* Ni5Ga2Te4 in P-3m1: r2SCAN+rVV10 lightness in the CIE L*a*b* color space 75, a* value 3, CIE b* -2, CIELAB chroma 3